| compound | symmetry | method | result |
|---|---|---|---|
| RhSbP | P21/c | r2SCAN+rVV10 | cell volume (12 atoms) 220.2 Å³ |
| WMoAgAl5 | P4/mmm | PBE | volume of the unit cell 124.6 Å³; number of atoms in the cell 8; volume per atom 15.57 Å³ |
| CaIrO3-type gallium oxide | - | GFN1-xTB (tight binding) | cell volume (Z = 4) 205.7 Å³; volume per atom 10.28 Å³ |
| rubidium magnesium bismuth arsenide Rb4Mg4BiAs3 | I4mm | PBEsol | cell volume (Z = 2) 720.6 Å³ |
| titanium niobium molybdenum nitride TiNb2MoN4 | P-6m2 | PBE | unit cell volume 83.34 Å³; number of atoms in the cell 8 |
| magnesium cadmium selenide MgCdSe4 | R-3 | r2SCAN+rVV10 | conventional cell volume (hexagonal axes) 1680 Å³; number of formula units Z 12 |
| SrIn2S4 | I422 | r2SCAN+rVV10 | unit cell volume (Z = 2) 359.1 Å³; volume per atom 25.65 Å³ |
| molybdenum platinum sulfide MoPt3S8 | C2/m | r2SCAN+rVV10 | cell volume V 452.1 Å³; number of atoms in the cell 24 |
| Sn4GeSi7 | Cm | PET-OMat-S (machine-learned potential) | unit-cell volume 610.6 Å³; number of formula units Z 2; volume per atom 25.44 Å³ |
| double perovskite NaLa2OsO6 | - | r2SCAN | unit cell volume (Z = 2) 269.2 Å³ |
| V4Pd intermetallic | I4/mmm | OFR2 | unit cell volume 134.2 Å³; number of atoms in the cell 10 |
| SrBNCl2 | P3m1 | r2SCAN+rVV10 | cell volume V (Z = 4) 435.6 Å³ |